Calculations on the (11-20) hexagonal Hf4SnC2Se surface (P-6m2) (d_slab = 6.7 Å) with PBEsol yield a surface energy of 2.32 J/m2.

Calculations on trigonal HfTiBiP (P-3m1) with r2SCAN yield a unscreened plasma energy of free electrons of 2.32 eV, a least unscreened plasma energy over polarisations of 2.14 eV, a lowest plasmon of 18.36 eV, a sunlight absorbed by an opaque piece of 47 %, a daylight through a 10 nm film of 27 % and a width of hyperbolic range of 0.00 eV.